Calculated properties

formula, symmetry, theory, remark, result
PtSiSb2, #36, r²SCAN+rVV10, -, volume of the unit cell 3515 Å³; number of atoms in the cell 160
NaMnNi2P2, P-3m1, r2SCAN, -, volume of the conventional unit cell (6 atoms) 89.34 Å³; volume per atom 14.89 Å³
ZnSc(PO4)(SO4), #119, r2SCAN, -, conventional cell volume (Z = 2) 250.3 Å³; volume per atom 10.43 Å³
LuC8, #191, MACE-MPA-0 (machine-learned potential), -, volume of the unit cell 88.35 Å³; number of atoms in the cell 9; volume per atom 9.816 Å³
Nb4VSn2Si, #140, PBE, -, unit-cell volume 565.8 Å³; number of atoms in the cell 32
Na2La2Fe2Cl3, #164, r2SCAN, -, cell volume V (9 atoms) 211.1 Å³; volume per atom 23.46 Å³
Mo3Os2SiC, #227, PBEsol, -, unit cell volume 1459 Å³; number of formula units Z 16
tetragonal WB, -, PET-OMAD-S (machine-learned potential), -, cell volume (16 atoms) 164.6 Å³
AuCu5, #189, HSE06, -, volume of the conventional unit cell 78.27 Å³; number of formula units Z 1; volume per atom 13.04 Å³
LaFeTe3, #221, LDA, doubtful, unit-cell volume 128.7 Å³; number of formula units Z 1; volume per atom 25.75 Å³
Pd6AuSb2, #12, r2SCAN, -, cell volume V (18 atoms) 299.3 Å³
NaYbNiWO6, #4, r²SCAN+U, -, cell volume V 223.6 Å³; number of atoms in the cell 20
MgZrN2, #141, r2SCAN, -, cell volume 183.0 Å³; number of atoms in the cell 16
Al5GaAs4Sb2, P1, AM05, -, unit cell volume (Z = 1) 301.7 Å³
LiLa2RuO6, C2/m, PBEsol, not the ground state, unit-cell volume 236.7 Å³; number of atoms in the cell 20; volume per atom 11.84 Å³
hollandite KCr4O8, -, r²SCAN+rVV10, -, conventional cell volume (26 atoms) 276.1 Å³; volume per atom 10.62 Å³
UIrSb, #216, BEEF-vdW, -, unit cell volume 289.8 Å³; number of formula units Z 4; volume per atom 24.15 Å³
HoCuAgIn, #129, r2SCAN, -, volume of the conventional unit cell (8 atoms) 153.2 Å³; volume per atom 19.15 Å³
BaSrGa10, #191, PBEsol, -, unit cell volume 251.1 Å³; number of formula units Z 1
K4CrAgP3, #11, r²SCAN+rVV10, -, unit-cell volume (18 atoms) 485.8 Å³
RbK2Zn2F7, #139, r2SCAN, -, cell volume V (Z = 2) 353.3 Å³
rock-salt GeS, -, PET-OMat-S (machine-learned potential), -, unit cell volume 160.7 Å³; number of atoms in the cell 8; volume per atom 20.09 Å³
Ru, Fm-3m, PET-OMAD-S (machine-learned potential), -, unit cell volume 53.49 Å³; number of atoms in the cell 4
MgS, F-43m, PBEsol, -, unit cell volume 180.2 Å³; number of atoms in the cell 8; volume per atom 22.52 Å³